Simulation summary

We ran DFT (PBEsol) on hcp elemental tin (P63/mmc, No. 194) and found that its cell volume (2 atoms) is 52.32 Å³. We ran r2SCAN+rVV10 on InSbSSe2 (P3m1, No. 156) and found that its unit cell volume is 127.2 Å³ and its number of formula units Z is 1. When tin lead silicide (SnPb2Si) (R3m, No. 160) is calculated with PET-OMat-S (machine-learned potential), the cell volume (hexagonal axes) is 851.8 Å³, the number of formula units Z is 6 and the volume per atom is 35.49 Å³. When the Cr-Fe compound CrFe2 (P-3m1, No. 164) is calculated with r2SCAN meta-GGA, the volume of the unit cell is 34.35 Å³ and the number of atoms in the cell is 3.